DFT results

We ran r²SCAN+rVV10 on C18H24K2O8S2 in P-1 and found that its shortest H–O bond length is 0.96 Å, its shortest H–C bond length is 1.08 Å, its closest C–C contact distance is 1.39 Å, its shortest O–S bond length is 1.46 Å and its shortest K–O bond length is 2.70 Å.